Simulation summary

At the r2SCAN level, Ca2Zn4GaSi3 in P-4m2 shows a ΔH_f of -0.35 eV per atom.

At the r2SCAN level, a (1 0 1)-oriented Cu3FeS4 surface in I-42m (half a plane of Cu termination above S, Cu, S and Fe) shows a surface energy γ of 0.63 J/m^2.

According to HSE06, Na on Ba's site in Ba2Ge in Pnma (site 4c at 0.15 0.25 0.58) has a trap level E_t − E_v (−/0) of 0.00 eV and a trap depth E_c − E_t (−/0) of 0.31 eV.

According to r2SCAN, Ba4ScWReO12 in R3m has a hull distance of 0.0 meV atom⁻¹, an energy of cohesion of 6.20 eV per atom, a mass per unit volume of 7.17 g cm⁻³ and a formation energy with SOC of -2.940 eV per atom.

At the r2SCAN level, Ag2Ga5 in R-3m shows an atomic volume of 17.9 Å^3/atom.

According to r2SCAN, CaY2As2 in P4/mbm has a ⟨q_Bader⟩(Y) of 1.56 e and a ⟨q_Bader⟩(As) of -1.97 e.

According to r²SCAN+rVV10, MgBi3 in Imm2 has a ⟨q_Bader⟩(Mg) of 1.48 e and a ⟨q_Bader⟩(Bi) of -0.49 e.

According to r²SCAN+U, AlV2F9 in P-3m1 has a T_CW of -62 K.

According to r²SCAN+rVV10 with HSE06 band edges, Ho replacing Cs (HoCs) in cesium tetrathioarsenate in Pnma (site 8d at 0.04 0.54 0.3) (remark: further charges may be stable) has a non-4f unpaired-electron count for net charge +2 of 0.00, a non-4f unpaired-electron count for net charge +1 of 1 and a non-4f unpaired-electron count for net charge 0 of 0.00.

At the HSE06 level, KSr2Ti3ON5 in P4/nmm shows a calculated energy band gap of 1.76 eV.

According to PET-OMat-S (machine-learned potential), TiNbN in P4/nmm has an elastic stiffness coefficient c44 of 90.74 GPa, a Voigt-Reuss-Hill Poisson ratio ν_VRH of 0.298, a polycrystalline P-wave velocity of 7.247 km s⁻¹, a polycrystalline shear wave velocity of 3.889 km s⁻¹ and a Debye temperature from elastic constants of 550.7 K.

At the LDA level, Ga3P2As in Immm shows a density of electronic states g(E) within roughly 0.2 eV on either side of the Fermi level of 0.516 states/eV per atom.